GGA-PBEsol predicts that Rb₂Ga₂As₂O (C2/m) has a volume of the unit cell (Z = 2) of 336.0 Å³ and a volume per atom of 24.00 Å³. r²SCAN gives antiperovskite La₃InO (Pm-3m) a volume of the unit cell (Z = 1) of 131.3 Å³. mBEEF predicts that SrPt₂Cd₃ (P6/mmm) has a volume of the conventional unit cell (Z = 1) of 131.9 Å³ and a volume per atom of 21.98 Å³. vdW-DF-cx gives PtNi₂Si₄ (R-3m) a conventional cell volume (hexagonal axes, 21 atoms) of 286.7 Å³. r²SCAN gives MgCd₂BeS₄ (Pm) a unit cell volume (Z = 1) of 173.7 Å³. PBE+U predicts that BaCoF4 (Cmc21) has a cell volume V (24 atoms) of 377.3 Å³. r²SCAN gives tetragonal lanthanum oxyfluoride a volume of the conventional unit cell of 96.78 Å³ and a number of formula units Z of 2. GGA-PBE gives sodium hydrosulfide (P2₁/m) a unit cell volume (Z = 2) of 105.8 Å³ and a volume per atom of 17.63 Å³. GGA-PBEsol predicts that Rb₂PdC₂ (P-3m1) has a volume of the unit cell (5 atoms) of 128.7 Å³. HISS gives MgTiCl₆ (R-3) a unit cell volume (hexagonal axes) of 544.4 Å³ and a number of formula units Z of 3. r2SCAN0 gives cobalt triantimonide skutterudite a unit-cell volume (32 atoms) of 726.4 Å³ and a volume per atom of 22.70 Å³. r²SCAN predicts that TaRhGa (P63/mmc) has a cell volume V of 90.36 Å³, a number of formula units Z of 2 and a volume per atom of 15.06 Å³. r2SCAN+U gives Li₂NiO₃ (Fddd) a unit-cell volume (Z = 16) of 753.6 Å³. r²SCAN gives ordered TiSbTe₀.₅Se₀.₅ (Imm2) a cell volume V (12 atoms) of 268.1 Å³. r²SCAN gives YRuB2 (Pnma) a unit cell volume (16 atoms) of 198.9 Å³. MACE-MPA-0 (machine-learned potential) gives Cs₂CdZrO₄ (I-4) a cell volume V of 373.9 Å³ and a number of formula units Z of 2. r2SCAN+rVV10 gives ordered W₀.₅Mo₀.₅STe (P-6m2) a unit cell volume (6 atoms) of 129.1 Å³. r²SCAN gives ScCoGa₅ (P4/mmm) a cell volume of 110.3 Å³, a number of atoms in the cell of 7 and a volume per atom of 15.76 Å³. rev-vdW-DF2 predicts that Hf3TaSe8 (P2/m) has a unit cell volume (Z = 1) of 289.1 Å³. PET-OMat-S (machine-learned potential) gives PtWO₄ (P2/c) a unit cell volume (Z = 2) of 148.5 Å³. PET-OMat-S (machine-learned potential) gives GaBAsSb (R3m) a volume of the conventional unit cell (hexagonal axes) of 246.1 Å³ and a number of atoms in the cell of 12. GGA-PBEsol gives LiMo₂O₄ (Fd-3m) a cell volume V (56 atoms) of 568.4 Å³ and a volume per atom of 10.15 Å³. r²SCAN gives lithium phosphate (P-43m) a unit-cell volume (8 atoms) of 75.73 Å³ and a volume per atom of 9.466 Å³. r²SCAN gives Ag2GeSeTe2 (Cmc21) a conventional cell volume of 704.3 Å³ and a number of atoms in the cell of 24.